Simulation summary

compound & symmetry & system & measured & theory & result \\
\hline
Bi₂SrO₄ & C2/m, no. 12 & +2% uniaxial strain along [001] & - & PET-MAD-S 1.6+D3(BJ) (machine-learned potential) & minimum optical phonon frequency ω_min at the Γ point (imaginary modes negative) 38.17 1/cm \\
Al₈NP₇ & P4̄m2, no. 115 & at 3 GPa & - & r²SCAN & minimum optical phonon frequency ω_min at the Γ point (imaginary modes negative) 130.3 1/cm; κl,avg (300 K) 56.60 W m⁻¹ K⁻¹; κL perpendicular to c at 300 K 57.05 W m⁻¹ K⁻¹; κph ∥ c at 300 K 55.70 W m⁻¹ K⁻¹; orientation-averaged phonon thermal conductivity at 300 K for isotopically pure material 56.60 W m⁻¹ K⁻¹ \\
Bi₂Ag₂LaSr & P3̄m1, no. 164 & - & - & r²SCAN & minimum optical phonon frequency ω_min at the Γ point (imaginary modes negative) 44.12 1/cm \\
Al₂Fe₃Ti & P4/mmm, no. 123 & - & - & EAM (force field) & minimum optical phonon frequency ω_min at the Γ point (imaginary modes negative) 114.9 1/cm \\
Hf2ZrTi3N6 & C2/m & +1.6% uniaxial strain along [100], other dimensions held & - & r²SCAN & minimum optical phonon frequency ω_min at the Γ point (imaginary modes negative) 58.11 1/cm \\
CsNS₃ & R3m, no. 160 & on the lattice of FrNS3 & - & r²SCAN & minimum optical phonon frequency ω_min at the Γ point (imaginary modes negative) 60.63 1/cm \\
GaOsNbCa & F4̄3m, no. 216 & - & - & HSE & minimum optical phonon frequency ω_min at the Γ point (imaginary modes negative) 149.3 1/cm \\
α-boron oxide & P3₁21, no. 152 & started as P31 & refractive index = 1.648 (hexagonal, at 589 nm, only one index listed), size of the birefringence = 0.033 (hexagonal) & GGA-PBEsol & minimum optical phonon frequency ω_min at the Γ point (imaginary modes negative) 111.0 1/cm; mean high-frequency relative permittivity 2.894; polarization-averaged long-wavelength refractive index 1.701; birefringence (ne − no) -0.018 \\